Computed values

compound, symmetry, functional, remark, total magnetic moment per formula unit [μB]
Al2 Mo1 O5, "P-1, #2", r²SCAN, -, 0.00
Ag10 O14 W3, "P2, #3", HSE06, -, 0.00
O6 Sr2 W1 Zn1, "C2/m, #12", HSEsol, -, 0.00
Cl1 F1 Pb1, "P-6m2, #187", r²SCAN, -, 0.00
AcOI, Imm2, r²SCAN+rVV10, -, 0.00
half-Heusler TiCoSb, "F-43m, #216", rev-vdW-DF2, -, 0.00
YPt2Zn4, I4/mmm, r²SCAN, -, 0.00
Cu4 S5 Sn1, "I-4m2, #119", r²SCAN, -, 0.00
O3 Pb1 Ru1, "Pm-3m, #221", PBE, doubtful; another spin order may be lower, 1.63
Ag1 Ba2 F2 Li1 Te2, "Pccm, #49", r²SCAN, -, 0.00
AgCd2GaS4, I-42m, r²SCAN, -, 0.00
Fr3Ni2F7, I4/mmm, r²SCAN+U, -, 0.00
Cu3 Ge1 Nb2 O11 Ta1, "C2/c, #15", r²SCAN, -, 0.00
Ba3 Fe2 O9 Ru1, "P-3m1, #164", r²SCAN+rVV10, -, 11.79
Mo1 S1, "Pnma, #62", r²SCAN+rVV10, -, 0.00
Ga1 Mn3, "Pm-3m, #221", WC, other calculations of this phase find no net moment, 4.22
Cu2 O4 Sr1, "I41/amd, #141", r²SCAN+U, -, 0.00
Au3 La1 Pt2, "P6/mmm, #191", r²SCAN, -, 0.00
CuMoO3, P-6m2, r²SCAN, -, 0.00
Cr2 S3, "R-3c, #167", r²SCAN, -, 6.0
Eu1 La3 Sb2 Te3, "P63/mcm, #193", PBE, -, 7.25
NaB3O5, C2, PBE, -, 0.00
Nb6 Ni6 Zn1, "R-3m, #166", r²SCAN, -, 1.20
B1 O1 Ti3, "Pmn21, #31", r²SCAN, -, 0.00